DFT results

compound, symmetry, functional, result
MnTi5Sb2, #140, r2SCAN meta-GGA, unit cell volume (Z = 4) 565.8 Å³
BiAgTeCl2, #63, SevenNet-l3i5+D3(BJ) (machine-learned potential), volume of the conventional unit cell 556.8 Å³; number of atoms in the cell 20
AuPdCa2, #71, MACE-MPA-0 (machine-learned potential), volume of the conventional unit cell (8 atoms) 184.5 Å³
Al5Cu4Ir, #83, DFT-LDA, volume of the unit cell (10 atoms) 126.8 Å³
VKBr5Cl, #44, HSE06 hybrid DFT, cell volume V 551.9 Å³; number of formula units Z 2
MgCdSSe, #160, PET-OMat-S+D3(BJ) (machine-learned potential), cell volume (hexagonal axes) 305.4 Å³; number of formula units Z 3; volume per atom 25.45 Å³
In2AlN2As, I-4m2, r2SCAN meta-GGA, unit cell volume (12 atoms) 202.3 Å³; volume per atom 16.86 Å³
VFeF6, #74, r²SCAN+U, unit cell volume 557.4 Å³; number of atoms in the cell 32; volume per atom 17.42 Å³
CaMg2Se3, P-3m1, PET-OMat-S+D3(BJ) (machine-learned potential), cell volume (6 atoms) 129.9 Å³
Be3CdS4, #121, r²SCAN+rVV10, cell volume 265.6 Å³; number of atoms in the cell 16
MgPt6Ga, P4/mmm, DFT (PBEsol), volume of the conventional unit cell (8 atoms) 118.6 Å³
SnZrHf2Se2S6, #8, rVV10, unit-cell volume 577.1 Å³; number of formula units Z 2
NiTa3W2, #123, HSE06 hybrid DFT, unit cell volume 95.85 Å³; number of atoms in the cell 6
DyY2O4Cl, P4/mmm, DFT (PBE), unit cell volume 138.3 Å³; number of formula units Z 1
AlHg2AgSe4, #82, HSE06 hybrid DFT, unit cell volume 432.6 Å³; number of formula units Z 2; volume per atom 27.04 Å³
PdFe7, #229, HSEsol, cell volume V 196.7 Å³; number of formula units Z 2
CuSc2GeO5, #156, r²SCAN+rVV10, unit-cell volume (Z = 1) 106.7 Å³
HfGeO4, #88, DFT (PBE), unit cell volume (24 atoms) 253.1 Å³
ZnCuMo, #99, DFT (PBEsol), unit cell volume 80.14 Å³; number of formula units Z 2; volume per atom 13.36 Å³
NbGe2O6, #162, MACE-MPA-0 (machine-learned potential), unit cell volume (9 atoms) 95.96 Å³
Sc2YTe2Br5, #2, r²SCAN+D4, cell volume V 689.8 Å³; number of atoms in the cell 20
CdNi4O5, P4/nmm, r²SCAN+U, cell volume (Z = 2) 201.0 Å³
PdNa2C2, #123, r2SCAN meta-GGA, unit-cell volume (Z = 1) 72.90 Å³; volume per atom 14.58 Å³
Cu4Au, #139, PET-MAD-S 1.6 (machine-learned potential), volume of the unit cell 127.8 Å³; number of formula units Z 2; volume per atom 12.78 Å³